Simulation summary

r²SCAN+rVV10 gives the KMgH₃(110)/InP(110) interface a work per unit area to separate the interface into two free surfaces of 0.980 J m-2, a shortest interatomic distance across the interface of 1.90 Å and a dipole-induced potential shift at the interface of -1.16 eV.

r²SCAN with HSE06 band edges gives Re3Sc on amorphous ZrO2 (remark: a learned potential made the glass; doubtful) a hole Schottky barrier of 4.129 eV.

r2SCAN gives Ca₄FeNi₂C₅ (C2/m) a volume of 15.9 Å³/atom.

r2SCAN gives Ba₁₂Sr₃Ca (P4/mmm) (remark: metallic, and in good metals electrons carry most of the heat) a K/μ of 2.37, a vl of 2.19 km s⁻¹, a transverse sound velocity of 1.14 km s⁻¹, an average sound velocity of 1.27 km s⁻¹, a Debye characteristic temperature of 95 K and a κ_min of 0.16 W m⁻¹ K⁻¹.

r2SCAN predicts that AgVWO6 (P-31c) has a principal EFG component Vzz at the Ag site of 0.87 ×10²¹ V/m², a silver electric field gradient (EFG) asymmetry parameter of 0.00, a principal EFG component Vzz at the V site of -0.67 ×10²¹ V/m², a vanadium electric field gradient (EFG) asymmetry parameter of 0.00, a size of the V NMR quadrupolar coupling CQ of 0.846 MHz and a highest pure quadrupole resonance frequency of vanadium of 0.181 MHz.

LDA predicts that tantalum monophosphide (P-6m2) has an electronic DOS in a window of about ±0.2 eV centered on the Fermi energy of 0.164 states/eV per atom and a mean magnitude of the group velocity on the Fermi surface of 3.668 10⁵ m/s.

r²SCAN+rVV10 gives amorphous Ga23La22Te55 oxide (remark: a learned potential made the glass) a mean Z*_Ga of 3.10 e, a mean Z*_La of 4.30 e, a mean Z*_O of -2.10 e and a mean Z*_Te of 3.80 e.

r²SCAN with HSE06 band edges predicts that interstitial Se in ZnAl2Se4 (I-4) (in the growth that favours it most) has a defect formation energy ΔHD,q (q = +4, EF = EV) of 1.28 eV, a defect formation energy ΔHD,q (q = +3, EF = EV) of 0.65 eV, a defect formation energy ΔHD,q (q = +2, EF = EV) of 0.42 eV, a defect formation energy ΔHD,q (q = +1, EF = EV) of 1.30 eV, a defect formation energy ΔHD,q (q = 0, EF = EV) of 2.20 eV and a defect formation energy ΔHD,q (q = -2, EF = EV) of 7.97 eV.

HSE06 predicts that BaMnO(BO3) (Pnma) has a calculated minimum direct band gap of 3.43 eV.

MACE-MPA-0 (machine-learned potential) gives In₂CuO₄ (I4/mmm) a lowest Γ-point phonon frequency excluding acoustic modes (imaginary reported as negative) of -227.1 cm-1.

r2SCAN predicts that ZrCu (P21/m) (remark: metallic, and in good metals electrons carry most of the heat) has a K/μ of 3.32, a vl of 4.88 km s⁻¹, a transverse sound velocity of 2.26 km s⁻¹, an average sound velocity of 2.54 km s⁻¹, a Debye characteristic temperature of 292 K and a κ_min of 0.78 W m⁻¹ K⁻¹. In experiments on ZrCu (amorphous), the transverse speed of sound is 1.98 km/s (ultrasonic velocity) and the Debye temperature is 231 K.

r2SCAN gives Zr₄C₂BiS (P-6m2) a reflectance (λ = 450 nm) of 45 %, a reflectance (λ = 550 nm) of 54 %, a reflectance (λ = 633 nm) of 56 % and a reflectance (λ = 650 nm) of 56 %.